Computed values

Formula & Functional & Stabilisation energy of spiral magnetic order with respect to the lowest-energy collinear order [meV per magnetic atom] & Relative reduction in the energy cost of a spin twist due to competing magnetic couplings [%] & Canting angle from collinear alignment of the spin spiral's closest spins that rotate relative to each other [degrees] & Twist rate of the spin spiral [° per nm] \\
\hline
A-site-ordered perovskite Fe4Cu3NdO12 & r2SCAN+U & 0.0 & 15 & 0.00 & 0 \\